Zr2Rh3Cu (space group P-3m1) by r²SCAN -> DOS(E_F) 0.32 per eV per atom
Ca2CN2O (space group R-3m, #166) by r²SCAN -> electron effective mass m* 0.79 m_e
Cd2SnO4 (space group C2/m), (110) surface, 12.5 Å film by mBEEF -> surface ionization energy 6.57 eV
Cr(C3H6O)2(SCN)2 (space group P-1) by r2SCAN+rVV10 -> carbon 2p occupation number per atom 2.6, occupied C 2p band center relative to the valence band maximum -6.97 eV, oxygen 2p occupation number per atom 4.6, occupied O 2p band center relative to the valence band maximum -6.66 eV, sulfur 3p occupation number per atom 4.3, occupied S 3p band center relative to the valence band maximum -3.87 eV
AgP2 (space group P2_1/c, #14), valence-band holes by HSE06+SOC -> peak thermoelectric power factor per relaxation time at 300 K 7.5 ×10¹⁰ W/(m K² s), peak thermoelectric power factor per relaxation time at 600 K 25 ×10¹⁰ W/(m K² s), peak thermoelectric power factor per relaxation time at 900 K 45 ×10¹⁰ W/(m K² s)
Sc(10-10) contact to ML WS2 by r2SCAN+rVV10 with HSE06 band edges (remark: this method failed a lab check: a barrier's change between two contacts, against spectra) -> n-type SBH 0.699 eV, p-type SBH 1.37 eV
Ba2SmInSe5 (space group Cmc2_1, #36) by BLYP -> E_form -1.70 eV/atom
Na4Co7(PO4)6 (space group Cm, #8) by HSE06 -> max abs(m) in Co atomic spheres 2.64 μB
NaUBr6 (space group C2/c, #15) by r2SCAN+rVV10 shifted to the HSE06 gap -> direct-transition absorption onset at α = 1 × 10⁴ cm⁻¹ 3.48 eV, calculated onset–gap separation (E_onset − E_gap) 0.50 eV, direct-transition absorption onset at α = 10 × 10⁴ cm⁻¹ 3.55 eV, optical absorption coefficient for vertical transitions at a wavelength of 589 nm 0.00 per μm, limiting efficiency of a 0.5-micrometre-thick solar cell based on the direct absorption spectrum 1.5 %
Ca2Pt4AgSn3 (space group P-4m2, #115) by r²SCAN -> D(E_F) with spin-orbit interaction 0.54 per eV per atom
Y3ScS6 (space group P2_1/m, #11) by r2SCAN+SOC -> undoped Seebeck coefficient α at 900 K (scattering rate ∝ DOS) -46 μV K⁻¹
Sc2Se3 (space group R-3, #148) by r²SCAN -> slope of E_g versus pressure -38.7 meV/GPa, calculated derivative of the band gap with respect to ln V 2.10 eV, calculated direct band gap deformation potential ∂E_g,dir/∂ln V 2.24 eV, bulk modulus 54.2 GPa
SrZnOSe (space group P6_3mc, #186), electrons in the conduction band by HSE06+SOC -> peak relaxation-time-normalized power factor at 900 K with S at least 100 μV K⁻¹ in absolute value 11 ×10¹⁰ W/(m K² s)
CuFeO3 (space group R-3, #148) by r2SCAN+U -> cell volume per atom 9.8 Å^3/atom
Na2LaO6I (space group R-3, #148), ε_biax = +2% in the (11-20) plane by MACE-MPA-0 (machine-learned potential) -> strain-induced change in total energy 5.031 meV atom⁻¹, mean in-plane normal stress in the tension-positive convention 2.741 GPa
RbK2AmV2O8 (space group P-3m1, #164) by r²SCAN -> americium 5f occupation number per atom 6.2, occupied Am 5f band center relative to the valence band maximum -0.71 eV, vanadium 3d occupation number per atom 3.0, occupied V 3d band center relative to the valence band maximum -4.91 eV, oxygen 2p occupation number per atom 4.8, occupied O 2p band center relative to the valence band maximum -3.88 eV
W3Pt6CoCu2 (space group Cmmm, #65) by r²SCAN -> Co–neighbour distance averaged over the 12 closest atoms 2.712 Å
V3AlN2 (space group P63/mmc) by PBEsol -> bulk modulus K 223 GPa
La2MoC2 (space group P42/mnm) by r²SCAN -> elastic tensor component C11 218 GPa, elastic tensor component C12 64.3 GPa, elastic tensor component C13 75.7 GPa, elastic tensor component C33 162 GPa, elastic tensor component C44 51.0 GPa, elastic tensor component C66 70.2 GPa
heazlewoodite-type Ni3Se2 by r²SCAN -> nickel 3d occupation number per atom 8.9, occupied Ni 3d band center relative to the Fermi level -1.95 eV, selenium 4p occupation number per atom 4.5, occupied Se 4p band center relative to the Fermi level -5.21 eV
Rb2ZrIBr5 (space group I4mm, #107) by r2SCAN+rVV10 -> main component V_zz of the EFG tensor at Rb -0.97 ×10²¹ V/m², asymmetry parameter η of the Rb EFG tensor 0.06, absolute value of eQV_zz/h at the rubidium nucleus 3.12 MHz, highest Rb NQR frequency 1.56 MHz, main component V_zz of the EFG tensor at Zr 2.50 ×10²¹ V/m², asymmetry parameter η of the Zr EFG tensor 0.00
low-temperature lawsonite CaAl2Si2O7(OH)2·H2O (space group Pna2_1, #33) by r²SCAN -> aluminum 3p occupation number per atom 0.7, occupied Al 3p band center relative to the valence band maximum -4.08 eV, hydrogen 1s occupation number per atom 0.4, occupied H 1s band center relative to the valence band maximum -6.46 eV, silicon 3p occupation number per atom 0.9, occupied Si 3p band center relative to the valence band maximum -4.30 eV
film of SiO2(101) [I-42d] on rhombohedral AlF3(10-11), lattice match 2 by r2SCAN+rVV10 -> smallest cross-interface atomic separation 1.62 Å
Mg3N2 (space group Ia-3, #206), T/K = 300 by r²SCAN -> Λ_median of heat-carrying phonons 69 nm, median speed of heat-carrying phonons 5.2 km/s, τ_median of heat-conducting phonons 12 ps